crystal	space group	functional	result
La2FeAlO6	P4/mmm	CHGNet 0.3.0 (machine-learned potential)	cell volume (10 atoms) 116.7 Å³
ScInN2	P4/mmm	PET-OMat-S+D3(BJ) (machine-learned potential)	cell volume 48.07 Å³; number of formula units Z 1; volume per atom 12.02 Å³